BaFGaO₄Sr₂ [I4/mcm, tetragonal] | r2SCAN | Cv (T = 50 K): 41.4 J/(mol K) | Cv (T = 100 K): 105.3 J/(mol K) | Cv (T = 200 K): 166.5 J/(mol K) | Cv (T = 298 K): 191.7 J/(mol K) | Cv (T = 600 K): 215.1 J/(mol K) | Cv (T = 1000 K): 220.5 J/(mol K)